DFT results

## chalcopyrite-type NaPN2, +4.5% biaxial strain in the (001) plane
HSE06@PBE results
calculated band gap: 5.82 eV